{"formula": "AuGaO₄₈Ti₁₆Zn₁₄", "sg": "R3, no. 146", "xc": "HSEsol", "unit cell volume (hexagonal axes) [Å³]": 2405, "number of atoms in the cell": 240}
{"formula": "PuB12", "sg": "Fm-3m", "xc": "PET-OMat-S (machine-learned potential)", "unit cell volume (52 atoms) [Å³]": 416.1}
{"formula": "sodium lanthanum sulfide", "sg": "I4₁/amd, no. 141", "xc": "PBE+D3", "unit-cell volume (16 atoms) [Å³]": 404.8}
{"formula": "anti-K2NiF4-type As₂Ca₄O", "xc": "r²SCANh", "unit cell volume [Å³]": 316.4, "number of atoms in the cell": 14}
{"formula": "InO₂Tl", "sg": "R3̄m, no. 166", "xc": "r²SCAN", "volume of the conventional unit cell (hexagonal axes) [Å³]": 185.5, "number of formula units Z": 3}
{"formula": "Y2Co2In", "sg": "P4/mbm", "xc": "PBEsol", "unit cell volume (10 atoms) [Å³]": 190.7}
{"formula": "BaTaO2N", "sg": "Pmc21", "xc": "PBE", "unit-cell volume (Z = 2) [Å³]": 145.0, "volume per atom [Å³]": 14.50}
{"formula": "HfRhNiSn", "sg": "F-43m", "xc": "r²SCAN", "unit cell volume (Z = 4) [Å³]": 257.3, "volume per atom [Å³]": 16.08}
{"formula": "N₅Sr₂Zr₂", "sg": "P4/mmm, no. 123", "xc": "MACE-MPA-0 (machine-learned potential)", "cell volume V [Å³]": 149.5, "number of atoms in the cell": 9, "volume per atom [Å³]": 16.61}
{"formula": "CoGa2", "sg": "Fddd", "xc": "r²SCAN", "volume of the unit cell [Å³]": 673.4, "number of formula units Z": 16}
{"formula": "Cs₂Hg₃I₈·H₂O", "sg": "Cm, no. 8", "xc": "r²SCAN+rVV10", "cell volume V [Å³]": 1168, "number of atoms in the cell": 32}
{"formula": "I₂NaTl", "sg": "R3m, no. 160", "xc": "PET-MAD-S 1.6 (machine-learned potential)", "unit-cell volume (hexagonal axes) [Å³]": 464.7, "number of formula units Z": 3}
{"formula": "MoVP2Cl2", "sg": "P-6m2", "xc": "rev-vdW-DF2", "unit cell volume [Å³]": 100.9, "number of formula units Z": 1}
{"formula": "Br₂Cl₄Hf₃", "sg": "P3m1, no. 156", "xc": "HSE06+D3", "cell volume (9 atoms) [Å³]": 201.6, "volume per atom [Å³]": 22.40}
{"formula": "PuNi2Ge2", "sg": "P4/nmm", "xc": "r²SCAN", "volume of the unit cell [Å³]": 160.3, "number of formula units Z": 2}
{"formula": "C10H6In2F4N4", "sg": "C2/m", "xc": "HSE06+D3", "unit cell volume (52 atoms) [Å³]": 672.5}
{"formula": "CaInLa₂N", "sg": "P4/mmm, no. 123", "xc": "MS-B86bl", "cell volume V [Å³]": 131.6, "number of formula units Z": 1}
{"formula": "C₂₆H₃₁N₃O₆", "sg": "P1, no. 1", "xc": "r²SCAN+rVV10", "unit cell volume (Z = 1) [Å³]": 591.4}
{"formula": "FeV2O6", "sg": "C2/c", "xc": "r²SCAN+U", "unit cell volume (36 atoms) [Å³]": 490.7, "volume per atom [Å³]": 13.63}
{"formula": "GeSi9", "sg": "I-4m2", "xc": "PBEsol", "volume of the unit cell [Å³]": 406.0, "number of atoms in the cell": 20}
{"formula": "thorium tritelluride", "sg": "P2₁/m, no. 11", "xc": "r²SCAN+rVV10", "unit cell volume [Å³]": 285.7, "number of atoms in the cell": 8}
{"formula": "Cs2Rh2NiS4", "sg": "Cmcm", "xc": "PBEsol", "cell volume [Å³]": 874.8, "number of atoms in the cell": 36, "volume per atom [Å³]": 24.30}
{"formula": "Ba4Sr4Si3Ge", "sg": "P-43m", "xc": "HSE06", "conventional cell volume [Å³]": 483.4, "number of atoms in the cell": 12, "volume per atom [Å³]": 40.29}
{"formula": "AlAuBe₂Te₄", "sg": "I4̄2m, no. 121", "xc": "HSE06+D3", "unit cell volume (16 atoms) [Å³]": 396.3, "volume per atom [Å³]": 24.77}
{"formula": "Fe₄MgO₁₆P₄", "sg": "P1, no. 1", "xc": "r²SCAN+U", "unit-cell volume (25 atoms) [Å³]": 374.5}
{"formula": "Ge₂Hf₃Ru₃Sb", "sg": "P6̄2m, no. 189", "xc": "r²SCAN", "conventional cell volume [Å³]": 153.7, "number of atoms in the cell": 9}
{"formula": "Pb₃S₄Se₄W", "sg": "R3m, no. 160", "xc": "SevenNet-l3i5 (machine-learned potential)", "remark": "doubtful: it relaxed to a cell whose proportions differ from the given one's by over 8%", "unit cell volume (hexagonal axes) [Å³]": 1101, "number of atoms in the cell": 36}
{"formula": "MgInGa4S8", "sg": "F-43m", "xc": "HSE06", "volume of the unit cell (Z = 4) [Å³]": 1119, "volume per atom [Å³]": 19.98}
{"formula": "ordered NiZr₀.₆₂₅Ti₀.₃₇₅", "sg": "I4/mmm, no. 139", "xc": "EAM (force field)", "conventional cell volume (32 atoms) [Å³]": 478.8}
{"formula": "CaRh₃Zr₂", "sg": "P4/mmm, no. 123", "xc": "r²SCAN", "conventional cell volume (Z = 1) [Å³]": 112.5}
{"formula": "Mn₆ScSn₆", "sg": "P6/mmm, no. 191", "xc": "PBE", "unit cell volume [Å³]": 226.3, "number of atoms in the cell": 13}
{"formula": "HgMgSe₅Zn₃", "sg": "R3m, no. 160", "xc": "r²SCAN", "unit cell volume (hexagonal axes) [Å³]": 741.1, "number of formula units Z": 3}